First-principles data

| crystal | symmetry | system | theory | remark | result |
|---|---|---|---|---|---|
| Y₃FeSn | Pm3̄m | - | PET-OMat-S (machine-learned potential) | - | enthalpy of formation -0.16 eV per atom |
| Al2Se3 | Cc | at 300 K | r2SCAN | - | lattice thermal conductivity 5.2 W/mK; isotope-pure lattice thermal conductivity (LTC) 5.3 W/mK; κ_lat (grain size 100 nm) 2.8 W/mK; lattice thermal diffusivity (D_lat) 3.5 mm²/s; volumetric heat capacity at constant volume 1.47 MJ/(m³ K); heat-capacity-weighted anharmonic linewidth-to-frequency ratio in percent 0.95 |
| Co₃Rh₂Ir₄ | C2/m | - | r2SCAN | - | enthalpy of formation 0.02 eV per atom |
| HfO2 | P42/nmc | interstitial Hf | r2SCAN with HSE06 band edges | further charges may be stable | ZPL for capture of a valence-band hole (initial charge state +3) 4.23 eV; mean phonon energy Eph for capture of a hole by the +3 charge state 59 meV |
| Y₂Ni₅Cu₅ | Pmmm | - | r2SCAN | - | bandwidth of hyperbolic dispersion 0.00 eV; mean imaginary part of the interband dielectric function from 800 to 2500 nm 50 |
| MgLa2Pd2 | P4/mbm | neutral Pd vacancy, 30-atom cell, from the pure elements | SCAN+rVV10 | doubtful: it includes the strain energy of another functional's geometry | formation energy 1.83 eV |
| ScAuZnIn | F4̄3m | - | r2SCAN | - | electronic density of states near the Fermi level (within about 0.4 eV) 0.323 states/eV per atom |
| ScRuPtAl | F4̄3m | - | r2SCAN | - | Im ε_inter at ħω = 0.5 eV 62; Im ε_inter at ħω = 0.75 eV 53; Im ε_inter at ħω = 1 eV 44; Im ε_inter at ħω = 1.25 eV 36; Im ε_inter at ħω = 1.5 eV 28; Im ε_inter at ħω = 2 eV 15 |
| Hf₂CuN | Cmcm | - | r2SCAN | - | mean atomic volume 14.4 A^3/atom |
| ordered CdS₀.₁₂₅Te₀.₈₇₅ | Amm2 | neutral vacant cadmium site (site 1 of 4), 32-atom cell | HSE06 | doubtful: the run may have ended in a false, metastable or unconverged electronic or spin state | computed widest gap in the density of states around EF 1.431 eV; computed gap between the highest occupied and lowest unoccupied levels 0.000 eV |
| KLiPtBr₆ | P312 | - | r2SCAN+rVV10 | - | hull distance 69 meV/atom; E_coh 2.95 eV per atom; mass per unit volume 4.36 g cm⁻³; formation energy per atom including spin-orbit coupling -0.997 eV per atom |
| CaY6Se8 | Fm-3m | - | r2SCAN+rVV10 | - | volume-specific absorption cross-section σ_abs/V of a small sphere in H₂O (400–700 nm) 9.9 μm²/μm³; volume-specific absorption cross-section σ_abs/V of a small sphere in H₂O (700–1350 nm) 32 μm²/μm³ |
| ScNiAs₂ | P4/nmm | - | r2SCAN | - | per-atom electron population of the occupied Sc(3d) states 1.9; centroid of the occupied Sc 3d PDOS (EF = 0) -2.55 eV; per-atom electron population of the occupied Ni(3d) states 8.9; centroid of the occupied Ni 3d PDOS (EF = 0) -2.12 eV; per-atom electron population of the occupied As(4s) states 1.7; centroid of the occupied As 4s PDOS (EF = 0) -11.55 eV |
| LaAgO2 | P63/mmc | at 300 K | r2SCAN | - | ω at 50% κph accumulation (100 nm grains) 55 cm^-1; ω at 90% κph accumulation (100 nm grains) 168 cm^-1 |
| AgTe₂Se₄ | P1̄ | - | r2SCAN+rVV10 | - | centroid of the occupied Se 4p PDOS (EF = 0) -3.07 eV |
| Sc₃Pd₅ | Cmmm | - | r2SCAN | - | volume-specific absorption cross-section σ_abs/V of a small sphere in H₂O (400–700 nm) 17 μm²/μm³; volume-specific absorption cross-section σ_abs/V of a small sphere in H₂O (700–1350 nm) 6.7 μm²/μm³ |